{"formula": "glassy Si34Ge33Se33", "xc": "r²SCAN+rVV10", "remark": "a learned potential made the glass; its conductivities tend to be high", "k_min(300 K) in the Cahill-Pohl model [W/m-K]": 0.53, "Cahill-Pohl minimum thermal conductivity at high temperature [W/m-K]": 0.56, "longitudinal wave velocity [km s⁻¹]": 3.96, "transverse sound velocity [km s⁻¹]": 2.28}
{"formula": "glassy 41.8La2O3-58.2HfO2 (mol%)", "xc": "r²SCAN+rVV10", "remark": "a learned potential made the glass", "k_min(300 K) in the Cahill-Pohl model [W/m-K]": 0.73, "Cahill-Pohl minimum thermal conductivity at high temperature [W/m-K]": 0.79, "longitudinal wave velocity [km s⁻¹]": 4.35, "transverse sound velocity [km s⁻¹]": 2.17}
{"formula": "glassy Ge38Sb6Te29Se27", "xc": "r²SCAN+rVV10", "remark": "a learned potential made the glass; its conductivities tend to be high", "k_min(300 K) in the Cahill-Pohl model [W/m-K]": 0.30, "Cahill-Pohl minimum thermal conductivity at high temperature [W/m-K]": 0.31, "longitudinal wave velocity [km s⁻¹]": 2.53, "transverse sound velocity [km s⁻¹]": 1.41}
{"formula": "amorphous Si85Sr15 oxynitride with 52% N", "xc": "r²SCAN+rVV10", "remark": "a learned potential made the glass", "k_min(300 K) in the Cahill-Pohl model [W/m-K]": 1.2, "Cahill-Pohl minimum thermal conductivity at high temperature [W/m-K]": 1.5, "longitudinal wave velocity [km s⁻¹]": 7.05, "transverse sound velocity [km s⁻¹]": 4.01}
{"formula": "glassy Hf0.5Mg0.26Al0.24O0.648N0.648", "xc": "r²SCAN+rVV10", "remark": "a learned potential made the glass", "k_min(300 K) in the Cahill-Pohl model [W/m-K]": 1.0, "Cahill-Pohl minimum thermal conductivity at high temperature [W/m-K]": 1.2, "longitudinal wave velocity [km s⁻¹]": 5.44, "transverse sound velocity [km s⁻¹]": 2.92}
{"formula": "glassy Ge24As10Te42Se24", "xc": "r²SCAN+rVV10", "remark": "a learned potential made the glass; its conductivities tend to be high", "k_min(300 K) in the Cahill-Pohl model [W/m-K]": 0.25, "Cahill-Pohl minimum thermal conductivity at high temperature [W/m-K]": 0.25, "longitudinal wave velocity [km s⁻¹]": 2.21, "transverse sound velocity [km s⁻¹]": 1.20}
{"formula": "glassy 71.5ZrO2-21.2Y2O3-7.3TiO2 (mol%)", "xc": "r²SCAN+rVV10", "remark": "a learned potential made the glass", "k_min(300 K) in the Cahill-Pohl model [W/m-K]": 1.0, "Cahill-Pohl minimum thermal conductivity at high temperature [W/m-K]": 1.2, "longitudinal wave velocity [km s⁻¹]": 5.84, "transverse sound velocity [km s⁻¹]": 3.09}
{"formula": "glassy Si17C23N18H42 (ρ = 2.080 g/cm³)", "xc": "r²SCAN+rVV10", "remark": "a learned potential made the glass", "k_min(300 K) in the Cahill-Pohl model [W/m-K]": 1.7, "Cahill-Pohl minimum thermal conductivity at high temperature [W/m-K]": 2.4, "longitudinal wave velocity [km s⁻¹]": 8.15, "transverse sound velocity [km s⁻¹]": 4.64}
{"formula": "glassy 70SiO2·30GeO2", "xc": "r²SCAN+rVV10", "remark": "a learned potential made the glass; the cells have voids", "k_min(300 K) in the Cahill-Pohl model [W/m-K]": 0.93, "Cahill-Pohl minimum thermal conductivity at high temperature [W/m-K]": 1.0, "longitudinal wave velocity [km s⁻¹]": 5.11, "transverse sound velocity [km s⁻¹]": 3.07}
{"formula": "glassy 62Al2O3·31Y2O3·7La2O3", "xc": "r²SCAN+rVV10", "remark": "a learned potential made the glass", "k_min(300 K) in the Cahill-Pohl model [W/m-K]": 1.1, "Cahill-Pohl minimum thermal conductivity at high temperature [W/m-K]": 1.4, "longitudinal wave velocity [km s⁻¹]": 6.34, "transverse sound velocity [km s⁻¹]": 3.39}
{"formula": "glassy Hf0.54Al0.46O0.812N0.638", "xc": "r²SCAN+rVV10", "remark": "a learned potential made the glass", "k_min(300 K) in the Cahill-Pohl model [W/m-K]": 1.1, "Cahill-Pohl minimum thermal conductivity at high temperature [W/m-K]": 1.2, "longitudinal wave velocity [km s⁻¹]": 5.57, "transverse sound velocity [km s⁻¹]": 2.94}
{"formula": "amorphous Si78Zr22 oxynitride with 55% N", "xc": "r²SCAN+rVV10", "remark": "a learned potential made the glass", "k_min(300 K) in the Cahill-Pohl model [W/m-K]": 1.3, "Cahill-Pohl minimum thermal conductivity at high temperature [W/m-K]": 1.6, "longitudinal wave velocity [km s⁻¹]": 7.50, "transverse sound velocity [km s⁻¹]": 4.18}
{"formula": "glassy Ge31As28Se41", "xc": "r²SCAN+rVV10", "remark": "a learned potential made the glass; its conductivities tend to be high", "k_min(300 K) in the Cahill-Pohl model [W/m-K]": 0.34, "Cahill-Pohl minimum thermal conductivity at high temperature [W/m-K]": 0.34, "longitudinal wave velocity [km s⁻¹]": 2.67, "transverse sound velocity [km s⁻¹]": 1.47}
{"formula": "glassy 95.3SiO2-4.7B2O3 (mol%)", "xc": "r²SCAN+rVV10", "remark": "a learned potential made the glass; the cells have voids", "k_min(300 K) in the Cahill-Pohl model [W/m-K]": 1.0, "Cahill-Pohl minimum thermal conductivity at high temperature [W/m-K]": 1.2, "longitudinal wave velocity [km s⁻¹]": 5.88, "transverse sound velocity [km s⁻¹]": 3.44}
{"formula": "glassy 64SiO2-23ZnO-13ZrO2 (mol%)", "xc": "r²SCAN+rVV10", "remark": "a learned potential made the glass", "k_min(300 K) in the Cahill-Pohl model [W/m-K]": 0.95, "Cahill-Pohl minimum thermal conductivity at high temperature [W/m-K]": 1.1, "longitudinal wave velocity [km s⁻¹]": 5.06, "transverse sound velocity [km s⁻¹]": 2.98}
{"formula": "glassy As21Ge21S58", "xc": "r²SCAN+rVV10", "remark": "a learned potential made the glass; its conductivities tend to be high", "k_min(300 K) in the Cahill-Pohl model [W/m-K]": 0.35, "Cahill-Pohl minimum thermal conductivity at high temperature [W/m-K]": 0.36, "longitudinal wave velocity [km s⁻¹]": 2.75, "transverse sound velocity [km s⁻¹]": 1.54}